When rhombohedral Mo3N2 [R-3m] is calculated with r2SCAN meta-GGA, the formation energy is -0.42 eV per atom.
When Rb2PuSnSe4 [P2/m] is calculated with r2SCAN+rVV10, the formation energy is -1.32 eV per atom.
When CoNiInSb [Pmn21] is calculated with TM (remark: doubtful: it includes the strain energy of another functional's geometry), the formation energy is -0.13 eV per atom.
When orthorhombic NiNbHfSi3 [Amm2] is calculated with RPA@r2SCAN, the formation energy is -0.41 eV per atom.